## Y4PTe3 (space group Cmmm)
r2SCAN+rVV10 results
plasma frequency ωp: 2.97 eV
root mean square (RMS) electron velocity on the Fermi surface: 4.91 ×10⁵ m/s
resistivity–mean free path product (ρλ): 28.7 ×10⁻¹⁶ Ω m²
lowest free-carrier plasma energy: 2.46 eV
maximum plasma energy ħω_p: 3.39 eV
ρλ product along the best axis: 23.0 ×10⁻¹⁶ Ω m²

## MoSi2-type Ti2Pd, substitutional Cd impurity at the Pd site, 1 in 9
OFR2 results
D(E) averaged from about 0.4 eV below to about 0.4 eV above EF: 0.765 states/eV per atom

## CsMgScF6 (space group Imma)
r²SCAN results
heat of formation: -3.9 eV/atom

## SrRuF6 (space group P-1)
r²SCAN results
remark: Some of its fitted couplings may be false, so none of these values can be relied on
average spin moment per Ru atom including induced moments: 2 μB

## CeS2Cl5 (space group P1)
r2SCAN+rVV10 shifted to the HSE06 gap results
E_onset (direct absorption, α = 1/μm): 3.53 eV
calculated onset–gap separation (E_onset − E_gap): 0.35 eV
E_onset (direct absorption, α = 10/μm): 5.05 eV
absorption coefficient at 589 nm from direct transitions: 0.00 per μm
limiting efficiency of a 0.5-micrometre-thick solar cell based on the direct absorption spectrum: 1.3 %

## K3Li(SeO3)2 (space group P-3m1)
r²SCAN results
mean Bader effective charge QB of K: 0.85 e
mean Bader effective charge QB of Li: 0.94 e
mean Bader effective charge QB of Se: 1.91 e
mean Bader effective charge QB of O: -1.22 e

## WPd6Zn (space group P4/mmm)
r²SCAN results
second-order elastic constant C11: 289 GPa
second-order elastic constant C12: 161 GPa
second-order elastic constant C13: 157 GPa
second-order elastic constant C33: 267 GPa
second-order elastic constant C44: 105 GPa
second-order elastic constant C66: 115 GPa

## K2Na2Sm4Ta2O13 (space group C2/c)
r²SCAN results
mean Bader effective charge QB of K: 0.85 e
mean Bader effective charge QB of Na: 0.87 e
mean Bader effective charge QB of Sm: 2.19 e
mean Bader effective charge QB of Ta: 2.83 e
mean Bader effective charge QB of O: -1.37 e